With r²SCAN, we obtain for Hf2ZnN [R-3m] an E_f of -1.05 eV atom⁻¹.
With r²SCAN, we obtain for Hf6RhIn2 [P-62m] an interband ε_2 at 3 eV of 11 and an interband ε_2 at 5 eV of 9.8.
With r²SCAN, we obtain for ordered LiBr0.5Cl0.5 [P-4m2] an E_f of -1.90 eV atom⁻¹.
With r²SCAN, we obtain for Ag2In2Ga [C2/m] (remark: elastically unstable) an elastic modulus c46 of -11.2 GPa.
With r²SCAN, we obtain for TiCu2P2 [P-3m1] a temperature coefficient of resistivity at 300 K of 0.39 % per K, a ρ(77 K) of 3.3 μΩ-cm, a resistivity of a 8 nm nanowire along the most favorable of the three axes at 300 K of 49 μΩ-cm, a 300 K current-weighted mean free path of conduction electrons of 13 nm, a Drude scattering time τ at 300 K of 27 fs and an electronic thermal conductivity from the Wiedemann–Franz law at 300 K of 25 W/mK.
With r2SCAN+rVV10, we obtain for Fm-3m Rb2PbCl6(110) on F-43m BN(110) a work of interfacial separation of 0.23 J/m², a shortest nearest-neighbor distance across the interface of 2.27 Å and an interface dipole of -0.43 eV.
Calculations on C4H12AgNS5 [Cc] with r2SCAN+rVV10 shifted to the HSE06 gap yield a principal refractive index at 589 nm (17° from a) of 1.96, an index of refraction along b at a wavelength of 589 nm of 1.98 and a principal refractive index at 589 nm (axis inclined 18° to c) of 2.20.
With PBEsol+DMFT, we obtain for V4InC2As [P-6m2] a largest local d moment surviving at long times in the paramagnet of 0.203 μB, a maximum equal-time d-shell moment of 1.813 μB and a m*/m_band of 1.226.
Calculations on Cd on Zn's site in CdZnGe2P4 [I-4] (in the growth that favours it most) with r2SCAN with HSE06 band edges yield a defect formation enthalpy with the Fermi energy at midgap of 0.01 eV.
Calculations on a bilayer with WSeS on top of PtS2 with r2SCAN+rVV10 with HSE06 band edges (remark: this method failed a lab check: barrier for holes) yield a hole barrier from PtS2 into WSeS of -0.968 eV.
With HSE, we obtain for the (10-2) surface of Na(H3PO4)(H2PO4) [P21/c] (ending in H over H and O, from the bulk band edges) a VBM depth below vacuum of 9.10 eV.
Calculations on HgAs2O6 [P-31m] (at 600 K) with r²SCAN yield a cubic-to-harmonic force ratio in percent at classical thermal displacements of 16, a percentage of the inverse lifetime of heat-carrying phonons due to four-phonon collisions of 13 and a coherence contribution to lattice thermal conductivity in percent of 10.